| Crystal | Symmetry | Method | Result |
|---|---|---|---|
| Sc2YInO6 | Cm | LDA | unit cell volume 253.0 Å³; number of atoms in the cell 20; volume per atom 12.65 Å³ |
| Ca1 O2 Sr1 | No. 141 | optB88-vdW | unit cell volume (16 atoms) 251.0 Å³ |
| Hf8 Pt1 | No. 139 | r2SCAN | unit cell volume 376.9 Å³; number of atoms in the cell 18 |
| Ag1 Ba2 Ge4 In3 | No. 115 | r2SCAN | unit cell volume 259.2 Å³; number of formula units Z 1 |